Computed values

Q: What does GGA-PBEsol give for Lu2ZrP3 in I4/mmm (remark: doubtful: it relaxed to a cell whose proportions differ from the given one's by over 8%)?
A: The volume of the unit cell (12 atoms) is 231.0 Å³.

Task: estimate the PBE+U result for MnBi2Ta2O9 in Cmc21.
Answer: volume of the unit cell (56 atoms) 752.1 Å³

Task: estimate the r²SCAN+U result for Na4Co3Ti2O10 in P-1.
Answer: cell volume 199.3 Å³ and number of formula units Z 1

Task: estimate the r²SCAN+rVV10 result for μ-Ta6Fe7.
Answer: cell volume (hexagonal axes) 551.1 Å³, number of atoms in the cell 39 and volume per atom 14.13 Å³

Q: What does PET-OMat-S (machine-learned potential) give for Al4Te in P42/nmc?
A: The conventional cell volume is 212.9 Å³ and the number of formula units Z is 2.

Task: estimate the GGA-PBE result for SrNi9As2P3 in P63/mmc.
Answer: conventional cell volume 414.9 Å³ and number of formula units Z 2

Q: What does HSE06+D3 give for CsCl-type cesium auride?
A: The volume of the conventional unit cell (2 atoms) is 72.44 Å³.

Q: What does PET-OMat-S (machine-learned potential) give for Hg5SSe4 in I-4?
A: The unit cell volume is 600.5 Å³ and the number of formula units Z is 2.

Q: What does GGA-PBEsol give for WRuO4 in Cmmm?
A: The cell volume V (12 atoms) is 128.4 Å³.

Task: estimate the GGA-PBEsol result for Rb2K2CdSb2 in R-3m.
Answer: volume of the conventional unit cell (hexagonal axes, 21 atoms) 960.2 Å³

Task: estimate the GGA-PBE result for CuAgGeO3 in Pmm2.
Answer: unit cell volume (12 atoms) 161.8 Å³

Q: What does r2SCAN meta-GGA give for Nb4CoP in P4/mcc?
A: The cell volume (Z = 2) is 187.3 Å³.

Task: estimate the optB88-vdW result for W5TiAl2 in P-4m2.
Answer: unit cell volume 125.0 Å³ and number of atoms in the cell 8

Task: estimate the r2SCAN meta-GGA result for Ba6Au3In in Amm2.
Answer: unit cell volume (20 atoms) 778.2 Å³

Task: estimate the r2SCAN meta-GGA result for NbPd2 in Fmmm.
Answer: unit cell volume (Z = 4) 190.8 Å³ and volume per atom 15.90 Å³

Task: estimate the r2SCAN meta-GGA result for monoclinic Li2SnO3 in C2/c.
Answer: conventional cell volume (Z = 8) 476.6 Å³

Task: estimate the r2SCAN meta-GGA result for Ir3GaB2 in I-4m2.
Answer: conventional cell volume 142.4 Å³ and number of atoms in the cell 12

Q: What does PET-OMat-S (machine-learned potential) give for In3Ga2Al3P3N5 in Cm?
A: The cell volume V (Z = 2) is 516.7 Å³.

Q: What does GGA-PBEsol give for Fe3Pt6Mn2Ni in C2/m (remark: not the ground state)?
A: The conventional cell volume is 324.1 Å³ and the number of atoms in the cell is 24.

Q: What does HSE12s give for SnSiC in P-3m1?
A: The unit-cell volume (Z = 2) is 105.3 Å³.

Q: What does r2SCAN meta-GGA give for Zn3InAlO6 in R3m?
A: The cell volume (hexagonal axes) is 378.9 Å³, the number of formula units Z is 3 and the volume per atom is 11.48 Å³.

Q: What does EAM (force field) give for Fe6CoPt in P4/mmm?
A: The unit cell volume is 91.97 Å³ and the number of atoms in the cell is 8.

Q: What does rev-vdW-DF2 give for 1T-platinum diselenide in P-3m1?
A: The volume of the conventional unit cell is 63.30 Å³ and the number of formula units Z is 1.

Q: What does r2SCAN meta-GGA give for CrMoO4 in Cmmm?
A: The cell volume is 249.1 Å³ and the number of atoms in the cell is 24.